Computed values

When Sc12Pt6In [Im-3] is calculated with r2SCAN, the energy above hull (E<sub>hull</sub>) is 139 meV per atom, the cohesive energy is 5.36 eV atom⁻¹, the DOS at E<sub>F</sub> is 0.74 per eV per atom, the bare electronic specific heat coefficient γ is 33.2 mJ/(mol K²), the volumetric mass density is 7.50 g/cm³ and the formation energy with SOC is -0.882 eV atom⁻¹.
When Ca2Ir2Ga3 [C2/m] is calculated with r2SCAN, the energy above hull (E<sub>hull</sub>) is 12 meV per atom, the cohesive energy is 4.52 eV atom⁻¹, the DOS at E<sub>F</sub> is 0.39 per eV per atom, the bare electronic specific heat coefficient γ is 6.51 mJ/(mol K²), the volumetric mass density is 8.18 g/cm³ and the formation energy with SOC is -0.663 eV atom⁻¹.
We ran r2SCAN on Ca<sub>5</sub>Pd<sub>4</sub>Pt [P4/mmm, No. 123] and found that its energy above hull (E<sub>hull</sub>) is 19 meV per atom, its cohesive energy is 3.97 eV atom⁻¹, its DOS at E<sub>F</sub> is 0.27 per eV per atom, its bare electronic specific heat coefficient γ is 6.4 mJ/(mol K²), its volumetric mass density is 6.38 g/cm³ and its formation energy with SOC is -0.699 eV atom⁻¹.
We ran r2SCAN on NbPt<sub>4</sub> [Imma, No. 74] and found that its energy above hull (E<sub>hull</sub>) is 75 meV per atom, its cohesive energy is 6.37 eV atom⁻¹, its DOS at E<sub>F</sub> is 0.38 per eV per atom, its bare electronic specific heat coefficient γ is 4.50 mJ/(mol K²), its volumetric mass density is 18.2 g/cm³ and its formation energy with SOC is -0.519 eV atom⁻¹.
We ran r2SCAN on FeCoAlGe [P4mm, No. 99] and found that its energy above hull (E<sub>hull</sub>) is 178 meV per atom, its cohesive energy is 4.33 eV atom⁻¹, its DOS at E<sub>F</sub> is 0.22 per eV per atom, its bare electronic specific heat coefficient γ is 2.08 mJ/(mol K²) and its volumetric mass density is 7.76 g/cm³.
We ran r2SCAN on La<sub>2</sub>Cu<sub>4</sub>InGe<sub>3</sub> [P-4m2, No. 115] and found that its energy above hull (E<sub>hull</sub>) is 19 meV per atom, its cohesive energy is 4.29 eV atom⁻¹, its DOS at E<sub>F</sub> is 0.36 per eV per atom, its bare electronic specific heat coefficient γ is 8.4 mJ/(mol K²) and its volumetric mass density is 7.63 g/cm³.
We ran r2SCAN on VMnSi [P-62m, No. 189] and found that its energy above hull (E<sub>hull</sub>) is 41 meV per atom, its cohesive energy is 4.63 eV atom⁻¹, its DOS at E<sub>F</sub> is 0.65 per eV per atom, its bare electronic specific heat coefficient γ is 4.62 mJ/(mol K²) and its volumetric mass density is 5.82 g/cm³.
We ran r2SCAN on La3Pd2Au3 [Cmcm] and found that its energy above hull (E<sub>hull</sub>) is 0.0 meV per atom, its cohesive energy is 4.68 eV atom⁻¹, its DOS at E<sub>F</sub> is 0.51 per eV per atom, its bare electronic specific heat coefficient γ is 9.60 mJ/(mol K²), its volumetric mass density is 10.52 g/cm³ and its formation energy with SOC is -0.909 eV atom⁻¹.
When Ca<sub>2</sub>InSn<sub>3</sub> [Cmmm, No. 65] is calculated with r2SCAN, the energy above hull (E<sub>hull</sub>) is 82 meV per atom, the cohesive energy is 3.20 eV atom⁻¹, the DOS at E<sub>F</sub> is 0.44 per eV per atom, the bare electronic specific heat coefficient γ is 6.18 mJ/(mol K²), the volumetric mass density is 5.66 g/cm³ and the formation energy with SOC is -0.478 eV atom⁻¹.
We ran r2SCAN on La4Pt5Au2 [P2/m] and found that its energy above hull (E<sub>hull</sub>) is 14 meV per atom, its cohesive energy is 5.74 eV atom⁻¹, its DOS at E<sub>F</sub> is 0.42 per eV per atom, its bare electronic specific heat coefficient γ is 10.8 mJ/(mol K²), its volumetric mass density is 12.42 g/cm³ and its formation energy with SOC is -1.074 eV atom⁻¹.
When Zr<sub>2</sub>Cu<sub>2</sub>P<sub>3</sub> [C2/m, No. 12] is calculated with r2SCAN, the energy above hull (E<sub>hull</sub>) is 79 meV per atom, the cohesive energy is 5.11 eV atom⁻¹, the DOS at E<sub>F</sub> is 0.34 per eV per atom, the bare electronic specific heat coefficient γ is 5.67 mJ/(mol K²) and the volumetric mass density is 6.01 g/cm³.
When Ag<sub>3</sub>Au<sub>2</sub>Ga<sub>3</sub> [Cmcm, No. 63] is calculated with r2SCAN, the energy above hull (E<sub>hull</sub>) is 68 meV per atom, the cohesive energy is 3.07 eV atom⁻¹, the DOS at E<sub>F</sub> is 0.26 per eV per atom, the bare electronic specific heat coefficient γ is 4.88 mJ/(mol K²), the volumetric mass density is 11.11 g/cm³ and the formation energy with SOC is -0.081 eV atom⁻¹.
When D022 VPd<sub>3</sub> is calculated with r2SCAN, the energy above hull (E<sub>hull</sub>) is 0.0 meV per atom, the cohesive energy is 4.52 eV atom⁻¹, the DOS at E<sub>F</sub> is 0.72 per eV per atom, the bare electronic specific heat coefficient γ is 6.84 mJ/(mol K²) and the volumetric mass density is 10.6 g/cm³.
When CoNi<sub>2</sub>As<sub>4</sub> [C2/m, No. 12] is calculated with r2SCAN, the energy above hull (E<sub>hull</sub>) is 69 meV per atom, the cohesive energy is 3.87 eV atom⁻¹, the DOS at E<sub>F</sub> is 0.39 per eV per atom, the bare electronic specific heat coefficient γ is 6.51 mJ/(mol K²) and the volumetric mass density is 7.62 g/cm³.
When MgZr2S4 [P2/m] is calculated with r2SCAN, the energy above hull (E<sub>hull</sub>) is 74 meV per atom, the cohesive energy is 5.30 eV atom⁻¹, the DOS at E<sub>F</sub> is 0.36 per eV per atom, the bare electronic specific heat coefficient γ is 5.88 mJ/(mol K²) and the volumetric mass density is 3.94 g/cm³.
We ran r2SCAN on CrFe<sub>2</sub>Ni [Cmm2, No. 35] and found that its energy above hull (E<sub>hull</sub>) is 189 meV per atom, its cohesive energy is 4.24 eV atom⁻¹, its DOS at E<sub>F</sub> is 0.74 per eV per atom, its bare electronic specific heat coefficient γ is 6.96 mJ/(mol K²) and its volumetric mass density is 8.18 g/cm³.
We ran r2SCAN on TaNb<sub>2</sub>C<sub>3</sub> [C2/m, No. 12] and found that its energy above hull (E<sub>hull</sub>) is 13 meV per atom, its cohesive energy is 7.94 eV atom⁻¹, its DOS at E<sub>F</sub> is 0.31 per eV per atom, its bare electronic specific heat coefficient γ is 4.44 mJ/(mol K²), its volumetric mass density is 9.95 g/cm³ and its formation energy with SOC is -0.655 eV atom⁻¹.
When Zr<sub>4</sub>PN<sub>3</sub> [P6<sub>3</sub>/mmc, No. 194] is calculated with r2SCAN, the energy above hull (E<sub>hull</sub>) is 85 meV per atom, the cohesive energy is 6.83 eV atom⁻¹, the DOS at E<sub>F</sub> is 0.20 per eV per atom, the bare electronic specific heat coefficient γ is 3.68 mJ/(mol K²) and the volumetric mass density is 6.71 g/cm³.
We ran r2SCAN+rVV10 on MgSn<sub>4</sub>Se<sub>5</sub> [R-3m, No. 166] and found that its energy above hull (E<sub>hull</sub>) is 68 meV per atom, its cohesive energy is 3.53 eV atom⁻¹, its DOS at E<sub>F</sub> is 0.019 per eV per atom, its bare electronic specific heat coefficient γ is 0.4 mJ/(mol K²), its volumetric mass density is 5.78 g/cm³ and its formation energy with SOC is -0.600 eV atom⁻¹.
When Sc<sub>6</sub>PtP<sub>2</sub>Se<sub>3</sub> [C2/m, No. 12] is calculated with r2SCAN, the energy above hull (E<sub>hull</sub>) is 66 meV per atom, the cohesive energy is 5.39 eV atom⁻¹, the DOS at E<sub>F</sub> is 0.51 per eV per atom, the bare electronic specific heat coefficient γ is 14.5 mJ/(mol K²), the volumetric mass density is 5.30 g/cm³ and the formation energy with SOC is -1.701 eV atom⁻¹.
We ran r2SCAN on Ba<sub>2</sub>CaF<sub>8</sub> [C2/m, No. 12] and found that its energy above hull (E<sub>hull</sub>) is 77 meV per atom, its cohesive energy is 4.57 eV atom⁻¹, its DOS at E<sub>F</sub> is 0.12 per eV per atom, its bare electronic specific heat coefficient γ is 3.1 mJ/(mol K²) and its volumetric mass density is 4.29 g/cm³.
When Ti<sub>6</sub>IrZn [Pm-3, No. 200] is calculated with r2SCAN, the energy above hull (E<sub>hull</sub>) is 16 meV per atom, the cohesive energy is 4.95 eV atom⁻¹, the DOS at E<sub>F</sub> is 0.75 per eV per atom, the bare electronic specific heat coefficient γ is 14.16 mJ/(mol K²), the volumetric mass density is 7.11 g/cm³ and the formation energy with SOC is -0.362 eV atom⁻¹.
When Ba5PdAg2 [C2/c] is calculated with r2SCAN, the energy above hull (E<sub>hull</sub>) is 30 meV per atom, the cohesive energy is 2.78 eV atom⁻¹, the DOS at E<sub>F</sub> is 0.60 per eV per atom, the bare electronic specific heat coefficient γ is 11.36 mJ/(mol K²) and the volumetric mass density is 4.90 g/cm³.
When Zn<sub>2</sub>Ga<sub>4</sub>Al [R-3m, No. 166] is calculated with r2SCAN, the energy above hull (E<sub>hull</sub>) is 131 meV per atom, the cohesive energy is 2.43 eV atom⁻¹, the DOS at E<sub>F</sub> is 0.37 per eV per atom, the bare electronic specific heat coefficient γ is 6.09 mJ/(mol K²) and the volumetric mass density is 6.11 g/cm³.